DFT results

| formula | symmetry | case | method | result |
|---|---|---|---|---|
| Hf5ZrGa2N2 | Amm2 | - | WC | density of states within about 0.2 eV of the Fermi energy 0.508 states/eV per atom |
| chromium nickel germanide (CrNi6Ge) | P4/mmm, #123 | - | PBEsol+SOC | density of states within about 0.2 eV of the Fermi energy 0.945 states/eV per atom; largest local magnetic moment (spin contribution) 1.708 μ_B; largest orbital moment magnitude on any atom 0.008 μ_B |
| lutetium gallium germanide (LuGa2Ge2) | I4/mmm, #139 | - | r²SCAN+D3(BJ)-ATM | density of states within about 0.2 eV of the Fermi energy 0.354 states/eV per atom |
| iron cobalt silicide (Fe8Co2Si) | C2/m, #12 | (1 0 0) surface plane, 13.7 Å thin film | DFT-r2SCAN | density of states within about 0.2 eV of the Fermi energy 0.549 states/eV per atom; spin polarisation near the Fermi level -46.99 %; largest local magnetic moment (spin contribution) 3.058 μ_B |